PET-OMat-S (machine-learned potential) gives CoNi2Si6 (Immm) a unit cell volume of 234.8 Å³, a number of atoms in the cell of 18 and a volume per atom of 13.04 Å³.
GGA-PBE gives tetragonal holmium nickel phosphide (HoNi4P2) (#136) a unit cell volume of 179.8 Å³ and a number of formula units Z of 2.
GGA-PBEsol predicts that Au2O3Br (R-3m) has a unit cell volume (hexagonal axes) of 591.5 Å³ and a number of atoms in the cell of 36.
PET-OMat-S (machine-learned potential) predicts that tetragonal Hf2MnIr2NiAl2 (#115) has a unit cell volume (8 atoms) of 119.7 Å³.
r²SCAN gives rhombohedral gallium nitride (GaN) (#160) a unit cell volume (hexagonal axes, 30 atoms) of 341.2 Å³.
r2SCAN+rVV10 predicts that rhombohedral lithium lutetium selenide (LiLuSe2) (#166) has a unit cell volume (hexagonal axes, 12 atoms) of 261.3 Å³.
r²SCAN predicts that rhombohedral magnesium lead mercury telluride (Mg2PbHg4Te7) (#160) has a unit cell volume (hexagonal axes, Z = 3) of 1536 Å³ and a volume per atom of 36.56 Å³.
HSE gives alpha-Ga4GeO8 a unit cell volume (Z = 2) of 282.4 Å³ and a volume per atom of 10.86 Å³.
r²SCAN predicts that rhombohedral Li2Sc3P3S (#160) has a unit cell volume (hexagonal axes, Z = 3) of 478.7 Å³.
MACE-MPA-0 (a learned potential that was trained on PBE), at its own relaxed structure and not DFT's predicts that α-SnS has a unit cell volume (8 atoms) of 209.0 Å³.
r²SCAN gives tetragonal Sc-Ni-Hg compound Sc3Ni2Hg (#123) a unit cell volume of 104.8 Å³ and a number of atoms in the cell of 6.
r2SCAN+rVV10 gives monoclinic Rb3PaGe2Se6 (#12) a unit cell volume of 707.0 Å³, a number of atoms in the cell of 24 and a volume per atom of 29.46 Å³.
GGA-PBE gives rhombohedral Mg2Zn3S3Se2 (#160) a unit cell volume (hexagonal axes) of 681.3 Å³ and a number of formula units Z of 3.
BEEF-vdW predicts that Cr3CoGa2 (P4/mmm) has a unit cell volume of 76.98 Å³, a number of formula units Z of 1 and a volume per atom of 12.83 Å³.
PET-OMAD-S (machine-learned potential) gives orthorhombic BaZn2Si2O7 (#63) a unit cell volume of 674.2 Å³ and a number of atoms in the cell of 48.
r²SCAN predicts that trigonal calcium silver chloride (CaAgCl3) (#162) has a unit cell volume (10 atoms) of 265.4 Å³.
r²SCAN gives 211 MAX phase Ti2AlC a unit cell volume (Z = 2) of 110.7 Å³.
rSCAN gives orthorhombic Ti-Ir-Cu compound Ti2IrCu5 (#21) a unit cell volume of 208.3 Å³, a number of atoms in the cell of 16 and a volume per atom of 13.02 Å³.
TM gives hexagonal Sc-Pt-Ni-Ga compound ScPtNiGa (#187) a unit cell volume (Z = 2) of 124.7 Å³ and a volume per atom of 15.59 Å³.
r²SCAN predicts that tetragonal Mg-Zr-Cu compound MgZr2Cu (#99) has a unit cell volume of 79.72 Å³, a number of formula units Z of 1 and a volume per atom of 19.93 Å³.
r²SCAN gives tetragonal Ca-La-Pd compound CaLa2Pd2 (#127) a unit cell volume (10 atoms) of 271.0 Å³.
SevenNet-0 (machine-learned potential) gives monoclinic Li2Ga2S3Se (#5) a unit cell volume of 341.9 Å³, a number of formula units Z of 2 and a volume per atom of 21.37 Å³.
HSE12s gives Hf2CuSn (P4/mmm) a unit cell volume (4 atoms) of 77.85 Å³ and a volume per atom of 19.46 Å³.
SevenNet-0 (machine-learned potential) gives monoclinic Bi2TlO4F (#12) a unit cell volume of 241.4 Å³ and a number of formula units Z of 2.
r²SCAN predicts that hexagonal tantalum vanadium tungsten selenide (Ta2VWSe6) (#182) has a unit cell volume of 402.8 Å³ and a number of formula units Z of 2.
r²SCAN predicts that cubic molybdenum antimonide (Mo26Sb) (#229) has a unit cell volume of 852.1 Å³ and a number of atoms in the cell of 54.
optB88-vdW gives trigonal barium lanthanum selenide (BaLa2Se3) (#164) a unit cell volume of 186.1 Å³, a number of atoms in the cell of 6 and a volume per atom of 31.02 Å³.
PET-OMat-S (machine-learned potential) predicts that orthorhombic Mn-Ag-Pt compound MnAg6Pt2 (#71) has a unit cell volume of 303.4 Å³ and a number of atoms in the cell of 18.
GFN1-xTB (tight binding) predicts that orthorhombic Ge2Si2C (#44) has a unit cell volume of 368.2 Å³, a number of atoms in the cell of 20 and a volume per atom of 18.41 Å³.
r2SCAN+D3(BJ)-ATM gives orthorhombic TiSiO4 (#30) a unit cell volume of 105.9 Å³, a number of formula units Z of 2 and a volume per atom of 8.823 Å³.
AM05 predicts that tetragonal Ca-Al compound CaAl2 (#139) has a unit cell volume (6 atoms) of 128.7 Å³ and a volume per atom of 21.44 Å³.
r²SCAN gives trigonal Ba-La-Au-Sn compound BaLaAu2Sn2 (#164) a unit cell volume (6 atoms) of 173.5 Å³ and a volume per atom of 28.91 Å³.